Computed values

Formula  Space group  Theory  Elastic stiffness constant C11 [GPa]  Elastic stiffness constant C12 [GPa]  Elastic stiffness constant C13 [GPa]  Elastic stiffness constant C33 [GPa]  Elastic stiffness constant C44 [GPa]
AlB2-type TaB2  P6/mmm  DFT (r2SCAN)  624  147  218  455  220